{"compound": "Ba2MnGaTe5", "space_group": "Cmc21", "method": "r2SCAN+rVV10", "average partial charge on barium by Bader partitioning [e]": 1.39, "average partial charge on manganese by Bader partitioning [e]": 0.98, "average partial charge on gallium by Bader partitioning [e]": 0.68, "average partial charge on tellurium by Bader partitioning [e]": -0.89}
{"compound": "CaGe2P2", "space_group": "P4_2mc, no. 105", "method": "r2SCAN meta-GGA", "average partial charge on calcium by Bader partitioning [e]": 1.51, "average partial charge on germanium by Bader partitioning [e]": 0.33, "average partial charge on phosphorus by Bader partitioning [e]": -1.09}